Within PBEsol, SnCdS2 (P-3m1) (remark: without LO-TO splitting) is found to have a highest Γ-point phonon frequency of 237 cm-1.
Within r2SCAN+U+rVV10, Rb3Tl3CuCl8 (C2/m) is found to have a Vzz(Cu) of 21.3 ×10²¹ V/m², a ηQ(Cu) of 0.04, a Cu quadrupolar coupling magnitude of 113 MHz and a highest-frequency Cu NQR line of 56.6 MHz.
Within r2SCAN+U+rVV10, GaGeF7 (P21/c) (NM calculation) is found to have a ρ_calc of 4.52 g/cm^3.
Within r2SCAN, Cd5ZnS4Se2 (Pmm2) is found to have a heat of formation of -0.79 eV atom⁻¹.
the Ca2Bi2O2S3 (001) surface (C2/m) (outermost layer a half layer of S, subsurface Bi, from the bulk band edges) was studied in HSE06, where its E_vac − E_CBM equals 3.01 eV.
Within r2SCAN+rVV10 with HSE06 band edges, V_Sb in YSbS3 (P21/m) is found to have a zero-phonon energy for hole capture at a centre of charge 0 of 1.01 eV, a lattice reorganization energy λ (h⁺ capture, initial q = 0) of 0.80 eV, a mean phonon energy ħω for hole capture at q = 0 of 13 meV, a S (Huang–Rhys, lower bound) for h⁺ capture at q = 0 of 62.2 and a classical barrier for nonradiative hole capture in charge state 0 of 0.01 eV.
Within r2SCAN, SrYNi2As2 (P-3m1) is found to have a Vzz(Ni) of 2.55 ×10²¹ V/m², a ηQ(Ni) of 0.00, a Ni quadrupolar coupling magnitude of 9.97 MHz, a highest-frequency Ni NQR line of 4.99 MHz, a Vzz(As) of -2.33 ×10²¹ V/m² and a ηQ(As) of 0.00.
Within r2SCAN, Rb3Re2O8 (R-3m) is found to have a density of states at the Fermi level with spin-orbit coupling of 0.55 per eV per atom.
Within B3LYP, MgFe2O4 (Imma) is found to have a calculated band-gap energy of 2.63 eV.
Within r2SCAN, Ba2AlGe (Amm2) is found to have a heat of formation of -0.51 eV atom⁻¹.
TiTa2B2 (P4/mbm) was studied in r2SCAN, where its average net Bader charge per Ti atom equals 1.14 e, its average net Bader charge per Ta atom equals 0.90 e and its average net Bader charge per B atom equals -1.46 e.
Within r2SCAN, ZrCoGe2 (Pbam) is found to have a heat of formation of -0.51 eV atom⁻¹.